crystal	space group	method	result
trigonal SrMnPuO6 (strontium manganese plutonium oxide)	P-31c, no. 163	r²SCAN	net magnetization 0.45 T
GaAl3P2Sb2	P-4m2	r²SCAN	minimum optical phonon frequency ω_min at the Γ point (imaginary modes negative) 58.00 cm^-1